| Crystal | Symmetry | Functional | Result |
|---|---|---|---|
| RuIrNiSi6 | Imm2 | MACE-MPA-0 (machine-learned potential) | unit cell volume (18 atoms) 266.5 Å³ |
| Sc2TaCo3 | Cmmm | r²SCAN | unit-cell volume (Z = 2) 181.7 Å³ |
| Al3P2Sb | Immm, No. 71 | LDA | volume of the unit cell 217.6 Å³; number of atoms in the cell 12 |
| Pt2S2SeTe | P3m1, No. 156 | r²SCAN+D3(BJ) | cell volume V (6 atoms) 124.0 Å³; volume per atom 20.67 Å³ |
| NbThN3 | Pm-3m, No. 221 | r²SCAN | volume of the conventional unit cell 66.25 Å³; number of formula units Z 1 |
| Cu5Ag3 | Cm, No. 8 | EAM (force field) | unit cell volume (Z = 2) 228.2 Å³ |
| Au2RbCs | Fm-3m, No. 225 | PET-OMAD-S (machine-learned potential) | conventional cell volume 551.9 Å³; number of formula units Z 4 |
| WTaC2 | Fd-3m, No. 227 | GGA-PBE | volume of the unit cell 694.9 Å³; number of formula units Z 16 |
| Y2Sc3AlN6 | Cm | PET-OMat-S (machine-learned potential) | unit-cell volume 294.9 Å³; number of atoms in the cell 24 |
| Mg7ZnSeTe7 | Pmm2 | r²SCAN | volume of the conventional unit cell 513.9 Å³; number of formula units Z 1; volume per atom 32.12 Å³ |
| ThPt | Cmcm | r²SCAN | volume of the unit cell 197.4 Å³; number of formula units Z 4 |
| PdPtCo2Si2 | P-4m2, No. 115 | r²SCAN | unit cell volume 81.54 Å³; number of formula units Z 1; volume per atom 13.59 Å³ |